Simulation summary

Co2NiCu2 (space group R-3m); PBEsol+DMFT; electronic heat capacity coefficient γ: 89.35 mJ/(mol K²)
V3Cr3Sb2 (space group R32); PBEsol+DMFT; electronic heat capacity coefficient γ: 22.160 mJ/(mol K²)
TiGa2 (space group I41/amd); PBEsol+DMFT; electronic heat capacity coefficient γ: 2.358 mJ/(mol K²)
PtV2S2Se4 (space group C2/m); PBEsol+DMFT; electronic heat capacity coefficient γ: 5.940 mJ/(mol K²)